Calculated properties

N3SO2F in Cc, #9, phosphorus atom occupying a sulfur lattice site (P(S)) by r²SCAN+rVV10, against HSE06's band edges -> defect's deepest level, from the nearer band edge 2.42 eV, defect's acceptor level, above the valence-band top 2.42 eV, defect's classical barrier to capture 4.40 eV, peak energy of the acceptor's emission 3.11 eV
AgCd2AlTe4 in I-42m, interstitial H by r²SCAN+rVV10, against HSE06's band edges -> defect's deepest level, from the nearer band edge 0.87 eV, defect's donor level, below the conduction-band bottom 0.87 eV, defect's acceptor level, above the valence-band top 0.96 eV, formation energy of interstitial H⁺ at the valence-band top 0.94 eV